First-principles data

| crystal | symmetry | functional | mean atomic volume [Å³/atom] |
|---|---|---|---|
| perovskite CaCsCl3 | - | SCAN | 31 |
| LaZn2Al3 | P6/mmm | DFT (r2SCAN) | 19 |